Computed values

r2SCAN+rVV10 run on Cs2SeI4 (space group I4/mmm) finished: electron DOS mass mde = 2.9 m₀, effective conduction band density of states (300 K) = 1.3e+20 cm⁻³, CB1–CB2 separation = 0.82 eV, effective mass of holes = 6.8 m₀, m*_DOS,h = 9.8 m₀, Nv at 300 K = 7.7e+20 cm⁻³